DFT results

With DFT (PBE), we obtain for NbWMoSi6 (Imm2) a unit cell volume (18 atoms) of 252.2 Å³. With DFT-LDA, we obtain for Na3Cl2I (P-3m1) a conventional cell volume (Z = 1) of 142.2 Å³. With DFT (PBEsol), we obtain for VTiO4 (Cmmm) a unit cell volume (Z = 2) of 120.5 Å³. With r2SCAN meta-GGA, we obtain for SnC (Pmma) a unit cell volume (Z = 4) of 144.5 Å³. Calculations on B3C26N3 (R3m) with r2SCAN+D4 yield a unit cell volume (hexagonal axes, Z = 3) of 847.7 Å³ and a volume per atom of 8.830 Å³. Calculations on TiPt2Ge3 (Pm) with HSE06 hybrid DFT yield a conventional cell volume (Z = 1) of 100.7 Å³. With DFT (PBEsol), we obtain for GdPdBi (P42/mmc) a unit-cell volume of 154.4 Å³ and a number of formula units Z of 2. With r2SCAN meta-GGA, we obtain for Sc5MgSi (Pbcm) a cell volume (28 atoms) of 638.1 Å³. With PET-MAD-S 1.6 (machine-learned potential), we obtain for InGa2AlP4 (P3m1) a unit cell volume of 173.1 Å³ and a number of formula units Z of 1. Calculations on KBiSSe (P2/m) with r2SCAN meta-GGA yield a unit-cell volume of 232.0 Å³ and a number of atoms in the cell of 8. Calculations on NiP2SnSe6 (C2) with rev-vdW-DF2 yield a volume of the unit cell (20 atoms) of 483.6 Å³. Calculations on Sn7S3Se4 (R3m) with HSE06 hybrid DFT yield a volume of the conventional unit cell (hexagonal axes) of 1092 Å³, a number of atoms in the cell of 42 and a volume per atom of 26.01 Å³. With GFN1-xTB (tight binding), we obtain for WS3 (Imma) a unit cell volume of 310.3 Å³ and a number of formula units Z of 4. With r2SCAN meta-GGA, we obtain for NaSi2BO6 (P43212) a conventional cell volume (40 atoms) of 474.4 Å³. Calculations on CeNi2Al (P63/mmc) with r2SCAN meta-GGA yield a cell volume V (8 atoms) of 133.6 Å³. With r2SCAN meta-GGA, we obtain for TaSnSi2CGe3 (Cm) a unit cell volume of 333.7 Å³ and a number of formula units Z of 2.